DFT results

When Cu2Ga2Te3Se (C2, No. 5) is calculated with r²SCAN+rVV10, the net moment is 0.00 μB per atom.
When garnet-type Co3Al2Si3O12 is calculated with HSE06+D3 (remark: D3 may have made this false; in its own antiferromagnetic order), the net moment is 0.00 μB per atom.
We ran r²SCAN on Sr4CoN3 (strontium cobalt nitride) (Pmmm, No. 47) and found that its net moment is 0.01 μB per atom.
When ZrWMoO7 (P-1) is calculated with r²SCAN+rVV10, the net moment is 0.00 μB per atom.
We ran r²SCAN on the (110) surface of TiMnFePt (F-43m) (6.4 Å film) (remark: doubtful) and found that its net moment is 1.22 μB per atom.
When Ni2PaO6 (C2/m) is calculated with r²SCAN+U, the net moment is 0.11 μB per atom.
We ran r²SCAN on Re3FeB4 (P-6m2) and found that its net moment is 0.00 μB per atom.
We ran r²SCAN+rVV10 on La3ZnCl3 (lanthanum zinc chloride) (I4132, No. 214) and found that its net moment is 0.00 μB per atom.
We ran r²SCAN+rVV10 on La2ThO (P4/nmm) and found that its net moment is 0.17 μB per atom.
We ran r²SCAN on MgVO2 (magnesium vanadium oxide) (C2/m, No. 12) (+1% axial strain in the [100] direction) and found that its net moment is 0.00 μB per atom.
When MgInSiN3 (P21, No. 4) is calculated with r²SCAN, the net moment is 0.00 μB per atom.
When a (110)-oriented surface of intermetallic HfCrFeAl (F-43m, No. 216) (6.5 Å thick) is calculated with mBEEF (remark: doubtful), the net moment is 1.12 μB per atom.